{"formula": "hcp Ta", "xc": "EAM (force field)", "remark": "doubtful: it relaxed to a cell whose proportions differ from the given one's by over 8%", "unit-cell volume (2 atoms) [Å³]": 35.48}
{"formula": "rhombohedral Al2SeS", "sg": "R3m", "xc": "r2SCAN+rVV10", "unit-cell volume (hexagonal axes) [Å³]": 279.8, "number of formula units Z": 3}
{"formula": "monoclinic K6Tl2Sb3", "sg": "C2/c", "xc": "r2SCAN+rVV10", "unit-cell volume [Å³]": 3209, "number of formula units Z": 8}
{"formula": "trigonal Al4PAs3", "sg": "P3m1", "xc": "PBE", "unit-cell volume [Å³]": 182.5, "number of formula units Z": 1}
{"formula": "Ruddlesden–Popper Sr3Ti2O7", "sg": "I4/mmm", "xc": "r2SCAN+D3(BJ)-ATM", "unit-cell volume [Å³]": 307.5, "number of atoms in the cell": 24}
{"formula": "Rb2LiBiCl6", "sg": "P4/mmm", "xc": "PBE", "unit-cell volume (Z = 1) [Å³]": 323.2}
{"formula": "tetragonal Rb2MgSnSe4", "sg": "I-4", "xc": "PBEsol", "unit-cell volume [Å³]": 521.4, "number of atoms in the cell": 16}
{"formula": "monoclinic Ge2Sb2Se2Te3", "sg": "Cm", "xc": "PET-OMat-S (machine-learned potential)", "unit-cell volume [Å³]": 545.6, "number of formula units Z": 2, "volume per atom [Å³]": 30.31}